Calculated properties

## MgZnC in P4_2/mmc
r²SCAN results
unit-cell volume: 73.44 Å³
number of formula units Z: 2

## Sc6AsS4 in Cmcm
GGA-PBEsol results
unit cell volume: 789.8 Å³
number of atoms in the cell: 44
volume per atom: 17.95 Å³

## Sr2YInS5 in Cmc2_1
r²SCAN results
conventional cell volume (36 atoms): 880.9 Å³

## MoGeSi in P4/mmm
r²SCAN results
cell volume: 85.23 Å³
number of atoms in the cell: 6

## CuPt-ordered In0.5Ga0.5Sb in R3m
PET-OMat-S (machine-learned potential) results
volume of the conventional unit cell (hexagonal axes, 12 atoms): 399.8 Å³

## MoSi3C4 in P3m1
GGA-PBEsol results
unit cell volume (Z = 1): 87.44 Å³

## LiCdP in Pnma
HSE results
cell volume: 225.1 Å³
number of formula units Z: 4
volume per atom: 18.76 Å³

## In2GaAlSb4 in P3m1
PET-MAD-S 1.6 (machine-learned potential) results
unit-cell volume: 256.4 Å³
number of formula units Z: 1

## Cs2Ag2CdAs2 in C2/m
r²SCAN+rVV10 results
unit cell volume: 537.3 Å³
number of formula units Z: 2

## Ti4AlC2S in P-6m2
HSE results
unit cell volume: 103.8 Å³
number of formula units Z: 1

## RbCuHfS3 in Cmcm
HSE results
unit cell volume: 544.6 Å³
number of formula units Z: 4
volume per atom: 22.69 Å³

## LiLuF4 in P-42c
r²SCAN results
cell volume V: 273.6 Å³
number of atoms in the cell: 24

## ordered Y2Al0.5Ga0.5Si2 in C2/m
r²SCAN-L results
cell volume V (20 atoms): 404.8 Å³
volume per atom: 20.24 Å³

## FeCo2Ni2 in P-1
PET-OMat-S (machine-learned potential) results
unit-cell volume (Z = 1): 54.96 Å³

## rutile-type magnesium fluoride
PBEsol+D3(BJ) results
volume of the conventional unit cell: 64.45 Å³
number of atoms in the cell: 6

## Ca2CuO3 (dicalcium cuprate) in Immm
AM05 results
unit cell volume (12 atoms): 147.5 Å³

## La2PTe in R-3m
GGA-PBEsol results
cell volume V (hexagonal axes, 12 atoms): 354.1 Å³
volume per atom: 29.51 Å³

## SrZnBeO3 in Cc
r²SCAN results
unit cell volume (Z = 4): 281.0 Å³

## ordered Ba0.375Sr0.625Pb2 in Pm
GGA-PBEsol results
volume of the unit cell: 805.2 Å³
number of atoms in the cell: 24

## Sb4O5S5 in P-1
GGA-PBE results
volume of the unit cell: 330.2 Å³
number of atoms in the cell: 14

## CsK3BeBi2 in R3m
HSE results
cell volume V (hexagonal axes, 21 atoms): 951.6 Å³

## SmAg4Cd in F-43m
r²SCAN results
unit cell volume (24 atoms): 484.6 Å³

## AlBNAs in R3m
GGA-PBEsol results
unit cell volume (hexagonal axes): 148.8 Å³
number of formula units Z: 3

## NiPdZn10 in Imm2
r²SCAN results
unit cell volume (Z = 2): 323.7 Å³